Co2PdNb4Se12 (#12) | r2SCAN+rVV10 | states at the Fermi level 0.10 per eV per atom
Ti2WCu (Fm-3m) | r²SCAN | states at the Fermi level 0.72 per eV per atom
TaIr3In2 (#123) | r²SCAN | states at the Fermi level 0.54 per eV per atom
NiPt4CuGa2 (#123) | r²SCAN | states at the Fermi level 0.45 per eV per atom
LuNi2Be3 (#191) | r²SCAN | states at the Fermi level 0.45 per eV per atom
SrZn6Al4 (#187) | r²SCAN | states at the Fermi level 0.28 per eV per atom
W6Mn7 (#166) | r²SCAN | states at the Fermi level 0.70 per eV per atom
HfZrNiIr (#216) | r²SCAN | states at the Fermi level 0.79 per eV per atom
MgRuIrSb (F-43m) | r²SCAN | states at the Fermi level 0.29 per eV per atom
Cu2ZnMnTe4 (I-42m) | r2SCAN+rVV10 | states at the Fermi level 0.51 per eV per atom
MgAu3In5 (#15) | r²SCAN | states at the Fermi level 0.33 per eV per atom
AuIn2Se (#36) | r2SCAN+rVV10 | states at the Fermi level 0.15 per eV per atom
HfNbGa (#129) | r²SCAN | states at the Fermi level 0.73 per eV per atom
Ti5In (#189) | r²SCAN | states at the Fermi level 0.75 per eV per atom
Sn3Se4 (R-3m) | r2SCAN+rVV10 | states at the Fermi level 0.35 per eV per atom
Cu6AuSn (#187) | r²SCAN | states at the Fermi level 0.31 per eV per atom
TiRhPtAl (I-4m2) | r²SCAN | states at the Fermi level 0.22 per eV per atom
Pd2Ag13 (#2) | r²SCAN | states at the Fermi level 0.26 per eV per atom
MnCu5In2 (#123) | r²SCAN | states at the Fermi level 0.25 per eV per atom
Rh4PdB2 (#46) | r²SCAN | states at the Fermi level 0.92 per eV per atom
TiPt12Sn3 (#123) | r²SCAN | states at the Fermi level 0.30 per eV per atom
TiCoNiSn (F-43m) | r²SCAN | states at the Fermi level 0.51 per eV per atom
NbMo (#221) | r²SCAN | states at the Fermi level 0.55 per eV per atom
BaSrAu2Bi2 (P-3m1) | r2SCAN+rVV10 | states at the Fermi level 0.037 per eV per atom